First-principles data

YNi3AlB (space group P6/mmm), neutral nickel-on-boron antisite (NiB), vs. pure elements, 36 atoms/cell
functional: SevenNet-l3i5 (machine-learned potential)
formation energy: 1.53 eV